First-principles data

With revPBE+D3, we obtain for orthorhombic Ni3 O8 V2 [Cmce, No. 64] (remark: D3 may have made this false) a unit cell volume (Z = 4) of 551.7 Å³ and a volume per atom of 10.61 Å³.
With PET-MAD-S 1.6 (machine-learned potential), we obtain for monoclinic KO3Cl a unit cell volume (10 atoms) of 171.1 Å³.
Calculations on orthorhombic Al1 In2 Sb3 [C222_1, No. 20] with PBEsol yield a unit cell volume of 784.9 Å³ and a number of formula units Z of 4.
Calculations on filled skutterudite CaOs4Sb12 with r²SCAN yield a unit cell volume (34 atoms) of 822.5 Å³.
Calculations on perovskite BaZrS3 [Pnma] with PBE0 yield a unit cell volume of 497.8 Å³ and a number of formula units Z of 4.
With r²SCAN, we obtain for Be2Hf [P6/mmm] a unit cell volume (3 atoms) of 39.10 Å³ and a volume per atom of 13.03 Å³.
Calculations on cubic Pb2 Rh1 [Fm-3m, No. 225] with PBEsol yield a unit cell volume of 283.4 Å³ and a number of formula units Z of 4.
With MACE-MPA-0 (machine-learned potential), we obtain for wurtzite GaAs [P6_3mc, No. 186] a unit cell volume (4 atoms) of 94.81 Å³.
Calculations on cubic Pt1 Sb1 [Fm-3m, No. 225] with PBEsol yield a unit cell volume (8 atoms) of 163.5 Å³.
Calculations on trigonal Cu12 K3 Rb1 Se8 [P-3m1, No. 164] with r²SCAN yield a unit cell volume of 619.9 Å³, a number of formula units Z of 1 and a volume per atom of 25.83 Å³.
Calculations on PbP3 [R-3m] with r2SCAN+rVV10 yield a unit cell volume (hexagonal axes) of 553.9 Å³ and a number of formula units Z of 6.
With r2SCAN+D4, we obtain for monoclinic As4 S3 Se1 Te1 [P2_1, No. 4] a unit cell volume (18 atoms) of 502.6 Å³ and a volume per atom of 27.92 Å³.
With PBEsol, we obtain for Ni3Sn-type LaAl3 [P63/mmc] a unit cell volume (8 atoms) of 173.4 Å³ and a volume per atom of 21.68 Å³.
With HSE06+D3, we obtain for monoclinic I4 Mg3 Se5 [C2, No. 5] a unit cell volume of 743.8 Å³ and a number of atoms in the cell of 24.
With PBE, we obtain for cubic B1 Ga2 Ni6 [Fm-3m, No. 225] a unit cell volume (Z = 4) of 400.7 Å³.
With r²SCAN, we obtain for Co4Sn5 [C2/m] a unit cell volume of 3541 Å³, a number of atoms in the cell of 144 and a volume per atom of 24.59 Å³.